Computed values

Mn2AlZn (P4/mmm)
functional: LDA
volume of the conventional unit cell: 48.02 Å³
number of atoms in the cell: 4

Ba3Fe2Ta6O21 (C2/c)
functional: r2SCAN+U
volume of the conventional unit cell (Z = 4): 1729 Å³

UMn2 (Imma)
functional: SevenNet-0 (machine-learned potential)
volume of the conventional unit cell (Z = 4): 171.3 Å³

Al2SiCN2 (Cmc21)
functional: r²SCAN
volume of the conventional unit cell: 249.8 Å³
number of atoms in the cell: 24

Sc3AlN4 (P-6m2)
functional: PBE
volume of the conventional unit cell: 102.2 Å³
number of atoms in the cell: 8

Sr3HgF8 (Pm-3m)
functional: PET-OMAD-S (machine-learned potential)
volume of the conventional unit cell: 185.5 Å³
number of atoms in the cell: 12

Sc2TiNbGe2 (P-4m2)
functional: LDA
volume of the conventional unit cell (6 atoms): 106.3 Å³
volume per atom: 17.72 Å³

Li4Mn4NiAs4 (Cm)
functional: r²SCAN
volume of the conventional unit cell (26 atoms): 429.3 Å³

CaFe2Se4 (I41/amd)
functional: PBE
volume of the conventional unit cell: 617.0 Å³
number of atoms in the cell: 28
volume per atom: 22.03 Å³

La4PtSeS2 (Imma)
functional: r²SCAN
volume of the conventional unit cell (Z = 4): 868.1 Å³

WS3 (Pm-3m)
functional: PBEsol
volume of the conventional unit cell (4 atoms): 100.1 Å³

UAl (Cmcm)
functional: r²SCAN
volume of the conventional unit cell: 154.2 Å³
number of formula units Z: 4